Simulation summary

Task: estimate the r2SCAN result for Zn2Ge2As3P [#5].
Answer: stiffness coefficient c44 59.0 GPa, stiffness coefficient c55 41.6 GPa, stiffness coefficient c66 60.6 GPa, stiffness coefficient c15 -13.9 GPa, stiffness coefficient c25 0.7 GPa and stiffness coefficient c35 13.4 GPa

Task: estimate the r2SCAN result for Cu3Ga7 [#229].
Answer: stiffness coefficient c11 119 GPa, stiffness coefficient c12 70.2 GPa and stiffness coefficient c44 28.4 GPa

Q: What does r2SCAN give for MoIr5 [#65]?
A: The stiffness coefficient c44 is 257 GPa, the stiffness coefficient c55 is 283 GPa and the stiffness coefficient c66 is 251 GPa.

Q: What does r2SCAN give for CuAgSn [#216]?
A: The stiffness coefficient c11 is 117 GPa, the stiffness coefficient c12 is 73.3 GPa and the stiffness coefficient c44 is 25.1 GPa.

Task: estimate the r²SCAN+U result for SrIn2CrF8 [P-1].
Answer: stiffness coefficient c44 31.6 GPa, stiffness coefficient c55 19.3 GPa, stiffness coefficient c66 37.6 GPa, stiffness coefficient c14 0.3 GPa, stiffness coefficient c15 -1.2 GPa and stiffness coefficient c16 5.4 GPa

Task: estimate the r2SCAN result for Zr2GeSi [#11].
Answer: stiffness coefficient c11 290 GPa, stiffness coefficient c12 72.3 GPa, stiffness coefficient c13 75.7 GPa, stiffness coefficient c22 239 GPa, stiffness coefficient c23 112 GPa and stiffness coefficient c33 222 GPa

Task: estimate the r2SCAN result for MgPd4Ga3 [#146].
Answer: stiffness coefficient c15 -6.2 GPa

Task: estimate the r2SCAN result for Sr2Pt3Si5 [#72].
Answer: stiffness coefficient c11 212 GPa, stiffness coefficient c12 85.8 GPa, stiffness coefficient c13 83.8 GPa, stiffness coefficient c22 171 GPa, stiffness coefficient c23 90.2 GPa and stiffness coefficient c33 176 GPa

Q: What does r2SCAN give for CaScSn [#129]?
A: The stiffness coefficient c11 is 86.3 GPa, the stiffness coefficient c12 is 21.4 GPa, the stiffness coefficient c13 is 27.7 GPa, the stiffness coefficient c33 is 96.3 GPa, the stiffness coefficient c44 is 29.2 GPa and the stiffness coefficient c66 is 33.2 GPa.

Task: estimate the r2SCAN result for AgBSe2 [#15].
Answer: stiffness coefficient c11 83.8 GPa, stiffness coefficient c12 26.9 GPa, stiffness coefficient c13 60.4 GPa, stiffness coefficient c22 51.9 GPa, stiffness coefficient c23 25.7 GPa and stiffness coefficient c33 98.0 GPa

Q: What does r2SCAN give for HfZr3Ru4 [#166]?
A: The stiffness coefficient c11 is 315 GPa, the stiffness coefficient c12 is 127 GPa, the stiffness coefficient c13 is 147 GPa, the stiffness coefficient c33 is 294 GPa, the stiffness coefficient c44 is 113 GPa and the stiffness coefficient c14 is 28.6 GPa.

Q: What does r²SCAN+U and HSE06 give for MgV4O8 [Pm]?
A: The stiffness coefficient c46 is -4.3 GPa.